{"formula": "PtPbH₆", "sg": "No. 166", "xc": "GGA-PBEsol", "electron effective mass m* [m_0]": 0.34}
{"formula": "Fr₂AgF₈", "sg": "No. 139", "xc": "r²SCAN", "electron effective mass m* [m_0]": 36.00}